monoclinic IrNa2O4 in C2/c, monoclinic by r2SCAN -> volume of the unit cell (28 atoms) 355.9 Å³, volume per atom 12.71 Å³
tetragonal UHg2Cl5 in I4/mmm, tetragonal by r2SCAN+rVV10 -> volume of the unit cell (Z = 2) 498.7 Å³
cubic Ga12V in Im-3, cubic by r2SCAN (remark: doubtful) -> volume of the unit cell (Z = 2) 437.1 Å³, volume per atom 16.81 Å³
C15 Zn2Hf in Fd-3m, cubic by PBEsol -> volume of the unit cell (24 atoms) 378.1 Å³, volume per atom 15.75 Å³
tetragonal Cu2AgAsSe4 in I-42m, tetragonal by SG4 -> volume of the unit cell (16 atoms) 354.8 Å³
AgZrTa in Cmme by PBEsol -> volume of the unit cell (12 atoms) 223.8 Å³
orthorhombic MoTa in Cmmm, orthorhombic by r2SCAN -> volume of the unit cell (4 atoms) 66.76 Å³
trigonal AlB2N2P in P3m1, trigonal by PBEsol -> volume of the unit cell 56.33 Å³, number of formula units Z 1
trigonal ZnMg2Pd9 in P-3m1, trigonal by HSE06 -> volume of the unit cell 181.0 Å³, number of atoms in the cell 12
Ca3LaFe4C4 in I4mm by HISS -> volume of the unit cell (24 atoms) 392.8 Å³
monoclinic CrSc2CuO6 in C2/m, monoclinic by PET-OMat-S (machine-learned potential) (remark: doubtful: it relaxed to a cell whose proportions differ from the given one's by over 8%) -> volume of the unit cell 223.6 Å³, number of atoms in the cell 20
HfNiSi3 in Cmmm by r2SCAN -> volume of the unit cell 293.8 Å³, number of atoms in the cell 20
TaWTi2C4 in Pmm2 by PBEsol -> volume of the unit cell (8 atoms) 85.51 Å³
chalcopyrite ZnSiP2 by CHGNet 0.3.0 (machine-learned potential) -> volume of the unit cell 308.7 Å³, number of atoms in the cell 16
In3GaTeSe2S in P2/m by r2SCAN+D3(BJ) -> volume of the unit cell 464.7 Å³, number of formula units Z 2, volume per atom 29.05 Å³
hexagonal Sr2Ag2AsPb in P-6m2, hexagonal by PET-MAD-S 1.6 (machine-learned potential) -> volume of the unit cell (Z = 1) 165.7 Å³
orthorhombic Al2CoMn2B2 in Cmmm, orthorhombic by r2SCAN -> volume of the unit cell 141.8 Å³, number of formula units Z 2
tetragonal Cu2CoTi in P4mm, tetragonal by PBEsol -> volume of the unit cell (Z = 1) 48.43 Å³
cubic Pb3HgS4 in Pm-3m, cubic by PBEsol -> volume of the unit cell 195.1 Å³, number of atoms in the cell 8
tetragonal BeMgS2 in I-42d, tetragonal by HSE06 -> volume of the unit cell 289.0 Å³, number of atoms in the cell 16
monoclinic Sr2Mg3CdSb2Bi2 in Cm, monoclinic by PET-OMat-S (machine-learned potential) -> volume of the unit cell (20 atoms) 637.7 Å³
cubic TaCu3Te4 in P-43m, cubic by r2SCAN+rVV10 -> volume of the unit cell (Z = 1) 206.1 Å³
cubic Ir2HfCa in Fm-3m, cubic by PBE -> volume of the unit cell (Z = 4) 291.7 Å³, volume per atom 18.23 Å³
orthorhombic Ni3Ga3P4Cl4 in Imm2, orthorhombic by PBE -> volume of the unit cell 518.7 Å³, number of formula units Z 2
Ru3Ir2Co2 in R-3m by r2SCAN -> volume of the unit cell (hexagonal axes) 276.0 Å³, number of atoms in the cell 21, volume per atom 13.14 Å³
Sc3Ni2Zn in P4/mmm by PET-OMat-S (machine-learned potential) -> volume of the unit cell (6 atoms) 100.7 Å³
V2N in P-3m1 by r2SCAN -> volume of the unit cell 31.38 Å³, number of formula units Z 1
trigonal UNd2O6 in P-3m1, trigonal by r2SCAN -> volume of the unit cell 124.9 Å³, number of atoms in the cell 9
orthorhombic TlLi in Cmce, orthorhombic by r2SCAN -> volume of the unit cell 1069 Å³, number of atoms in the cell 48, volume per atom 22.27 Å³
MoIrZn in P4mm by r2SCAN -> volume of the unit cell (6 atoms) 86.39 Å³
SrAu5Zn in I-4m2 by PET-MAD-S 1.6 (machine-learned potential) -> volume of the unit cell 276.6 Å³, number of atoms in the cell 14
α-GaF3 by r2SCAN -> volume of the unit cell (hexagonal axes, Z = 6) 278.4 Å³, volume per atom 11.60 Å³